Calculated properties

Within DFT (PBEsol), Ca3MnC4 (calcium manganese carbide) [No. 12] is found to have a lowest optical phonon at the zone centre (negative if imaginary) of -33.06 cm⁻¹.

Within r2SCAN+U+rVV10 shifted to the HSE06 gap, LiAgFeBr5 (lithium silver iron bromide) [No. 15] is found to have a refractive index at long wavelengths of 2.02, an electronic permittivity of 4.06, a refractive index at 589 nm of 2.19, a birefringence at long wavelengths of 0.093, a birefringence at 589 nm of 0.142 and an onset of direct absorption at 1 per μm of 2.55 eV.

Sr3Al3TaSi2O14 [P321] was studied in DFT (r2SCAN), where its strongest Raman line equals 557 cm-1, its strongest Raman line percent of area equals 20, its strongest Raman line efficiency equals 24 ×10⁻⁹ per cm per sr, its total Raman efficiency equals 120 ×10⁻⁹ per cm per sr and its mean electronic permittivity equals 3.04.

LaBrI2 [No. 11] was studied in SOGGA, where its hole mass (harmonic mean over directions) equals 0.680 m_e.

Within r2SCAN+rVV10, a film of rhombohedral Bi2Te2S (0001) on orthorhombic Cu2HgSiS4 (010) is found to have a work of separation of 0.27 J/m², a shortest distance across of 3.49 Å and an interface dipole of -0.07 eV.

Within DFT (r2SCAN), TiVC (titanium vanadium carbide) [No. 156] is found to have a wavelength (dip in reflectance) of 460 nm and a reflectance (dip in reflectance) of 46 %.

WSSe [R3m] was studied in GFN1-xTB (tight binding) (remark: doubtful: it relaxed to a cell whose proportions differ from the given one's by over 8%), where its volume equals 18 Å³ per atom.

La2TiVO6 (lanthanum titanium vanadium oxide) [No. 14] (at T = 600 K) was studied in r2SCAN+U, where its lattice thermal conductivity equals 2.6 W/(m K), its isotopically pure lattice thermal conductivity equals 2.6 W/(m K), its lattice thermal conductivity in 100 nm grains equals 2.0 W/(m K), its lattice thermal diffusivity equals 0.83 mm²/s, its isochoric heat capacity equals 3.14 MJ/(m³ K) and its heat capacity weighted anharmonic linewidth percent of frequency equals 5.4.

Within DFT (r2SCAN), the Co-Rh-Pt compound CoRh2Pt [No. 123] is found to have a reflectance (450 nm) of 73 %, a reflectance (550 nm) of 74 %, a reflectance (633 nm) of 76 % and a reflectance (650 nm) of 76 %.

Within DFT (r2SCAN), V5As3 (vanadium arsenide) [No. 62] is found to have a states at the Fermi level of 0.35 per eV per atom.

PbY2I2 [P-3m1] was studied in r2SCAN+rVV10, where its calculated band gap equals 0.2 eV.

RbBrF2 [No. 166] (under biaxial strain of -2.25% in the (0001) plane) was studied in vdW-DF-cx, where its lowest optical phonon at the zone centre (negative if imaginary) equals 82.27 cm⁻¹.